Computed values

## tetragonal BFe<sub>2</sub> [I4/mcm, tetragonal]
r2SCAN results
cell volume V (12 atoms): 109.7 Å³

## Li<sub>2</sub>Mg<sub>8</sub>Sn<sub>5</sub> [Imm2, orthorhombic]
PBE results
unit cell volume: 779.1 Å³
number of atoms in the cell: 30
volume per atom: 25.97 Å³